Task: estimate the r²SCAN result for GePt₆Rh (Fmmm, #69).
Answer: N(EF) 1.05 per eV per atom

Q: What does r²SCAN give for AgAu₁₄Bi (P4/mmm, #123)?
A: The N(EF) is 0.31 per eV per atom.

Task: estimate the r²SCAN result for LaMgPd₆ (P4/mmm, #123).
Answer: N(EF) 0.70 per eV per atom

Q: What does r²SCAN give for Al₈Co₂Sm (Pbam, #55)?
A: The N(EF) is 0.36 per eV per atom.

Q: What does r2SCAN+rVV10 give for Bi₅CaIn₂ (I4/mmm, #139)?
A: The N(EF) is 0.63 per eV per atom.

Task: estimate the r²SCAN result for Gd₅Si₃ (P6₃/mcm, #193).
Answer: N(EF) 0.27 per eV per atom

Task: estimate the r²SCAN result for Cu₂MgZn₁₀ (Fmmm, #69).
Answer: N(EF) 0.30 per eV per atom

Task: estimate the r²SCAN result for Ba₂Ge₄PtZn₃ (P4̄m2, #115).
Answer: N(EF) 0.34 per eV per atom

Task: estimate the r2SCAN+rVV10 result for Ba₁₂In₃O₄ (Im3̄, #204).
Answer: N(EF) 0.55 per eV per atom

Task: estimate the r²SCAN result for ScFe2Pt9 (P4/mmm).
Answer: N(EF) 0.66 per eV per atom

Task: estimate the r²SCAN result for CGe₃Tb₅ (P6₃/mcm, #193).
Answer: N(EF) 0.76 per eV per atom

Task: estimate the r²SCAN result for CrIrRhW (Pmmm, #47).
Answer: N(EF) 0.46 per eV per atom